Simulation summary

Sc3Pd2Cu in P-3m1
functional: DFT-r2SCAN
states at the Fermi level: 0.67 per eV per atom

Ti₃TaNb₄ in Immm
functional: DFT-r2SCAN
states at the Fermi level: 1.38 per eV per atom